First-principles data

4H-zinc sulphide, P = 7.5 GPa | r²SCAN | mean lattice thermal conductivity at 300 K 31.75 W/(m K) | lattice thermal conductivity across the c axis at 300 K 33.34 W/(m K) | lattice thermal conductivity along the c axis at 300 K 28.57 W/(m K) | mean lattice thermal conductivity at 300 K with a single isotope of each element 36.91 W/(m K); vs experiment: ZnS (cubic, F-43m) at ambient pressure: thermal conductivity = 27 W/(m K) (300 K); ZnS (wurtzite, P63mc) at ambient pressure: thermal conductivity = 27 W/(m K) (in the basal plane); ZnS (zincblende, F-43m) at ambient pressure: thermal conductivity = 0.264 W/(cm K) (273 K)
HfPbGe2O8 in Pmmm | PBEsol (remark: doubtful: two programs disagree under PBEsol) | mean lattice thermal conductivity at 300 K 10.91 W/(m K) | mean lattice thermal conductivity at 300 K with a single isotope of each element 10.97 W/(m K)